Ag$_{2}$HgGeTe$_{4}$ in I$\bar{4}$2m, No. 121; r2SCAN+SOC; formation energy from the elements -0.13 eV/atom
ordered InSe$_{0.25}$S$_{0.75}$, free-standing 2D crystal; vdW-DF-C09; formation energy from the elements -0.53 eV/atom
LaTi$_{2}$Al$_{20}$ in Fd$\bar{3}$m, No. 227; r2SCANh; formation energy from the elements -0.27 eV/atom
CsLa$_{5}$Ge$_{2}$Te$_{4}$ in P2$_{1}$/m, No. 11; DFT (r2SCAN); formation energy from the elements -1.57 eV/atom
PdCuAsO in P4/nmm, No. 129; SCAN (remark: doubtful: it includes the strain energy of another functional's geometry); formation energy from the elements -0.41 eV/atom
Hf$_{5}$MnSb$_{2}$ in I4/mcm, No. 140; DFT (r2SCAN); formation energy from the elements -0.45 eV/atom
Sr4MgO5 in I4/mmm; TPSS (remark: doubtful: it includes the strain energy of another functional's geometry); formation energy from the elements -2.66 eV/atom
NbGe2 in Fddd; rev-vdW-DF2; formation energy from the elements -0.34 eV/atom; vs lab value: NbGe2 (hexagonal, P6222): formation enthalpy -0.301 eV/atom (298 K, derived from disproportionation temperature and thermodynamic data)
Ba2ZrNbO6 in Fm-3m; TM; formation energy from the elements -3.21 eV/atom
Sn$_{2}$PtS$_{3}$Te$_{3}$ in P3m1, No. 156; r2SCAN-L (remark: doubtful: it includes the strain energy of another functional's geometry); formation energy from the elements -0.28 eV/atom
Bi$_{6}$TeO$_{12}$ in R$\bar{3}$, No. 148; MACE-MPA-0 (machine-learned potential); formation energy from the elements -1.39 eV/atom
Sr$_{3}$RhSn$_{3}$ in Imm2, No. 44; DFT (r2SCAN); formation energy from the elements -0.68 eV/atom